Simulation summary

CuTe2 [R-3m]; r²SCAN+D4; magnetic moment per formula unit 0.00 μB
spinel CuRh2Se4; r2SCAN; magnetic moment per formula unit 0.00 μB
LiAlH4 [Pnc2]; r²SCANh; magnetic moment per formula unit 0.00 μB
Co2PdPtNi8 [C2/m]; HSE06 (remark: doubtful: the cells may be in different spin or electronic states, so their differences needn't come from the stated change; another spin order may be lower); magnetic moment per formula unit 12.21 μB
Lu2FeO4 [Cmce]; r2SCAN; magnetic moment per formula unit 0.00 μB
Ta5S8 [P63/mmc]; r2SCAN; magnetic moment per formula unit 1.21 μB
BaSrPb2O6 [P21/m]; r2SCAN; magnetic moment per formula unit 0.00 μB
Pd6Cu4Au6B [Im-3m]; r2SCAN; magnetic moment per formula unit 0.00 μB
Cu2AlBiO6 [R3]; PBEsol+SOC (remark: another spin order may be lower); magnetic moment per formula unit 2.01 μB
MnFe2PdNi8 [Pmmm]; LDA (remark: another spin order may be lower); magnetic moment per formula unit 13.65 μB
Ti3Ge [Pmmn]; r2SCAN; magnetic moment per formula unit 0.00 μB
CsGdHgSe3 [Cmcm]; BEEF-vdW (remark: in its own antiferromagnetic order); magnetic moment per formula unit 0.00 μB
GdFe2 [Fd-3m]; mTASK (remark: not the ground state); magnetic moment per formula unit 11.19 μB
TlAuBr4 [C2/c]; r²SCAN+rVV10; magnetic moment per formula unit 0.00 μB
PdSbP [P213]; r2SCAN; magnetic moment per formula unit 0.00 μB
MnFe3Pt2Co2 [Amm2]; LAK (remark: another spin order may be lower); magnetic moment per formula unit 17.00 μB
ReAlSi [Imm2]; r2SCAN; magnetic moment per formula unit 0.00 μB
ThZrBi [I4/mmm]; r²SCAN+rVV10; magnetic moment per formula unit 0.00 μB
PrScSi [I4/mmm]; r2SCAN (remark: 4f moments left out); magnetic moment per formula unit 1.00 μB
BaMg2SnGe [P4/nmm]; r²SCAN+rVV10; magnetic moment per formula unit 0.00 μB
Ra2Mn2Bi2O [P63/mmc]; r²SCAN+rVV10; magnetic moment per formula unit 0.00 μB
Ba6Y2Al4O15 [C2]; r2SCAN; magnetic moment per formula unit 0.00 μB
La2MgNi9 [R3m]; r2SCAN (remark: the magnetic order is undecided); magnetic moment per formula unit 2.09 μB
CrMoH2Cl4 [P4/m]; r²SCAN+U; magnetic moment per formula unit 0.00 μB